Simulation summary

Al(OH)F2 (space group C2/m)
functional: DFT (r2SCAN)
conventional cell volume: 435.2 Å³
number of atoms in the cell: 40
volume per atom: 10.88 Å³